DFT results

compound, space group, method, result
Ag₆ScAl₅O₁₂, P-31m, DFT-PBEsol, unit cell volume (Z = 1) 272.5 Å³; volume per atom 11.35 Å³
ordered Sc₀.₅In₀.₂₅Al₀.₂₅N, R3m, DFT (r2SCAN), conventional cell volume (hexagonal axes) 262.0 Å³; number of atoms in the cell 24
SrCa3Ag, Cm, DFT (r2SCAN), unit cell volume 766.4 Å³; number of formula units Z 4
Zr₂WSiO₈, R3m, PET-OMat-S (machine-learned potential), "unit cell volume (hexagonal axes, 36 atoms) 968.4 Å³"
TiZnGa₂, P4/mmm, DFT (r2SCAN), volume of the unit cell 59.36 Å³; number of formula units Z 1; volume per atom 14.84 Å³
Ba2(SeO3)(SeO4), Pmc21, r²SCANh, unit cell volume (22 atoms) 373.8 Å³; volume per atom 16.99 Å³
K₂Mn₃S₄, P2/c, r²SCAN+rVV10, unit-cell volume (Z = 2) 410.9 Å³
Ba₂TlNbO₆, I4/m, SevenNet-0 (machine-learned potential), unit cell volume 311.5 Å³; number of formula units Z 2